First-principles data

formula; space group; case; theory; remark; result
rhombohedral KZn4P3; No. 166; Sm_Zn defect, 6c site at fractional coordinates (0, 0, 0.2), growth optimized for forming this defect; r²SCAN with HSE06 band edges; -; formation energy with Fermi level at valence band top (charge +1) 1.03 eV
orthorhombic BiB3O6; No. 29; F_O defect, lattice site 4a (0.21 0.31 0.54), growth environment most favourable for its incorporation; r²SCAN with HSE06 band edges; further charges may be stable; "formation energy with Fermi level at valence band top (charge +1) -2.53 eV; formation energy with Fermi level at valence band top (charge 0) 1.66 eV"
P2N6H10S; P21/c; Cl on S's site, in equilibrium with the phases into which the crystal would decompose; r²SCAN+rVV10 with HSE06 band edges; -; "formation energy with Fermi level at valence band top (charge +1) -0.52 eV; formation energy with Fermi level at valence band top (charge 0) 2.35 eV; formation energy with Fermi level at valence band top (charge -1) 4.79 eV"
tetragonal Al2BiSb; No. 122; Bi_Sb defect, growth conditions most conducive to defect formation; r²SCAN+rVV10 with HSE06 band edges; -; formation energy with Fermi level at valence band top (charge 0) 0.23 eV
Janus SnSeS; P3m1; N on Se's site, in the growth that favours it most; r²SCAN+rVV10 with HSE06 band edges; -; "formation energy with Fermi level at valence band top (charge 0) 3.10 eV; formation energy with Fermi level at valence band top (charge -1) 3.97 eV"
tetragonal SrLa2S2F4; No. 139; Zr_La defect, growth conditions most conducive to defect formation; r²SCAN with HSE06 band edges; further charges may be stable; "formation energy with Fermi level at valence band top (charge +1) -1.25 eV; formation energy with Fermi level at valence band top (charge 0) 0.91 eV"
calcium-ferrite-type CaCo2O4; -; V_Ca defect, growth conditions most conducive to defect formation; r²SCAN with HSE06 band edges; -; formation energy with Fermi level at valence band top (charge -2) 5.10 eV
orthorhombic Hf2N2S; No. 71; S_N defect, growth conditions most conducive to defect formation; r²SCAN with HSE06 band edges; -; "formation energy with Fermi level at valence band top (charge +1) -0.67 eV; formation energy with Fermi level at valence band top (charge 0) 2.04 eV; formation energy with Fermi level at valence band top (charge -1) 4.80 eV; formation energy with Fermi level at valence band top (charge -2) 7.65 eV; formation energy with Fermi level at valence band top (charge -3) 10.72 eV"
hexagonal CaP; No. 189; N_P defect, Wyckoff 2e, fractional coordinates (0, 0, 0.3), defect formation energy minimized over allowed chemical potentials; r²SCAN with HSE06 band edges; -; "formation energy with Fermi level at valence band top (charge +2) 2.89 eV; formation energy with Fermi level at valence band top (charge +1) 2.22 eV; formation energy with Fermi level at valence band top (charge 0) 1.93 eV; formation energy with Fermi level at valence band top (charge -1) 3.16 eV; formation energy with Fermi level at valence band top (charge -2) 4.01 eV"
rhombohedral CdInSbTe; No. 160; Mg_In defect, growth conditions most conducive to defect formation; r²SCAN+rVV10 with HSE06 band edges; -; "formation energy with Fermi level at valence band top (charge 0) 1.06 eV; formation energy with Fermi level at valence band top (charge -1) 1.09 eV"
grossite CaAl4O7; -; Cl_O defect, 8f (0.12, 0.25, 0.65), growth conditions giving the lowest defect formation energy; r²SCAN with HSE06 band edges; -; "formation energy with Fermi level at valence band top (charge +1) -1.22 eV; formation energy with Fermi level at valence band top (charge -1) 8.25 eV"
NaAlSiO4; Pca21; B on Si's site, site 4a at 0.22 0.05 0.37, in the growth that favours it most; r²SCAN with HSE06 band edges; further charges may be stable; "formation energy with Fermi level at valence band top (charge 0) 1.15 eV; formation energy with Fermi level at valence band top (charge -1) 4.22 eV"